| formula | symmetry | functional | result |
|---|---|---|---|
| AsCuPSr2 | Pmmn | r2SCAN+rVV10 | E_hull 69 meV atom⁻¹; cohesive energy per atom 3.95 eV/atom; density of states at the Fermi level 0.30 per eV per atom; bare electronic specific heat coefficient γ 3.55 mJ/(mol K²); theoretical density 4.58 g/cm³ |
| In2SnSr8 | Immm | r²SCAN | E_hull 98 meV atom⁻¹; cohesive energy per atom 2.40 eV/atom; density of states at the Fermi level 0.36 per eV per atom; bare electronic specific heat coefficient γ 9.2 mJ/(mol K²); theoretical density 4.02 g/cm³; formation energy per atom including spin-orbit coupling -0.359 eV/atom |
| Cr2MoV | P4/mmm | r²SCAN | E_hull 124 meV atom⁻¹; cohesive energy per atom 4.26 eV/atom; density of states at the Fermi level 0.44 per eV per atom; bare electronic specific heat coefficient γ 4.16 mJ/(mol K²); theoretical density 7.87 g/cm³ |
| Ag5Al2 | C2/c | r²SCAN | E_hull 19 meV atom⁻¹; cohesive energy per atom 3.12 eV/atom; density of states at the Fermi level 0.26 per eV per atom; bare electronic specific heat coefficient γ 4.34 mJ/(mol K²); theoretical density 8.48 g/cm³ |